Computed values

Sc4AgAu2Ga [R-3m]; r²SCAN; scandium 3d occupation number per atom: 1.8; centroid of the occupied Sc 3d PDOS (E$_F$ = 0): -2.20 eV; silver 4d occupation number per atom: 9.7; centroid of the occupied Ag 4d PDOS (E$_F$ = 0): -5.44 eV; gold 5d occupation number per atom: 9.6; centroid of the occupied Au 5d PDOS (E$_F$ = 0): -5.23 eV
Cu$_2$Rh$_3$Sb [P$\bar{3}$m1]; r²SCAN; antimony 5p occupation number per atom: 3.1; centroid of the occupied Sb 5p PDOS (E$_F$ = 0): -5.12 eV